Simulation summary

Ir3Ge4 [C2/m]; r2SCAN meta-GGA; states at the Fermi level: 0.43 per eV per atom
Ba2YMgTe5 [Cmc21]; r2SCAN+rVV10; states at the Fermi level: 0.61 per eV per atom
SrPd3Al5 [Cmcm]; r2SCAN meta-GGA; states at the Fermi level: 0.37 per eV per atom
Pd6AgAu5 [P2/m]; r2SCAN meta-GGA; states at the Fermi level: 0.48 per eV per atom
Sc2Cr4Fe3C3 [C2/c]; r2SCAN meta-GGA; states at the Fermi level: 0.63 per eV per atom
Zr3NiP2 [Pnma]; r2SCAN meta-GGA; states at the Fermi level: 0.56 per eV per atom
Y3P2S [P-3m1]; r2SCAN meta-GGA; states at the Fermi level: 0.22 per eV per atom
Ba2RuIrGe2 [P-4m2]; r2SCAN+rVV10; states at the Fermi level: 0.54 per eV per atom
MgCrNi6 [P4/mmm]; r2SCAN meta-GGA; states at the Fermi level: 0.96 per eV per atom
CeThIr2P2 [P-3m1]; r2SCAN meta-GGA; states at the Fermi level: 0.62 per eV per atom
Fe2CoAl [Pmmm]; r2SCAN meta-GGA; states at the Fermi level: 0.62 per eV per atom
V12NiAl3 [Pmmm]; r2SCAN meta-GGA; states at the Fermi level: 1.19 per eV per atom
ScTaGe [I4/mmm]; r2SCAN meta-GGA; states at the Fermi level: 0.67 per eV per atom
Mg3WIr4 [P4/mmm]; r2SCAN meta-GGA; states at the Fermi level: 0.16 per eV per atom
Cr2NiRu [I4/mmm]; r2SCAN meta-GGA; states at the Fermi level: 1.05 per eV per atom
Sr6CaSn3N2 [Cmmm]; r2SCAN meta-GGA; states at the Fermi level: 0.10 per eV per atom
Ca4MnTa3N8 [R-3m]; r2SCAN meta-GGA; states at the Fermi level: 0.25 per eV per atom
YMgRhAu [F-43m]; r2SCAN meta-GGA; states at the Fermi level: 0.58 per eV per atom
Sr3PtAu [P21/c]; r2SCAN meta-GGA; states at the Fermi level: 0.51 per eV per atom
CaPd2SiAs [I4mm]; r2SCAN meta-GGA; states at the Fermi level: 0.43 per eV per atom
SrNi2P2 [P4/nmm]; r2SCAN meta-GGA; states at the Fermi level: 0.65 per eV per atom
BiSn3Se6 [P21/m]; r2SCAN+rVV10; states at the Fermi level: 0.23 per eV per atom
Pd2Cu3Ag [P4/mmm]; r2SCAN meta-GGA; states at the Fermi level: 0.22 per eV per atom
Mg8PtCu2 [C2/m]; r2SCAN meta-GGA; states at the Fermi level: 0.32 per eV per atom
MnPd8Zn2 [C2/m]; r2SCAN meta-GGA; states at the Fermi level: 0.47 per eV per atom
Ta6Nb3Te2S3 [P21/m]; r2SCAN meta-GGA; states at the Fermi level: 0.46 per eV per atom
MgTiAu4 [P4/mmm]; r2SCAN meta-GGA; states at the Fermi level: 0.39 per eV per atom
MgSc6Te8 [Fm-3m]; r2SCAN+rVV10; states at the Fermi level: 0.41 per eV per atom
Y8BTe4S3 [R-3m]; r2SCAN+rVV10; states at the Fermi level: 0.29 per eV per atom
Ir5BeGa4 [P4/mmm]; r2SCAN meta-GGA; states at the Fermi level: 0.15 per eV per atom
MoNi9In2 [P4/mmm]; r2SCAN meta-GGA; states at the Fermi level: 0.34 per eV per atom
SrIrPdGe2 [I-4m2]; r2SCAN meta-GGA; states at the Fermi level: 0.58 per eV per atom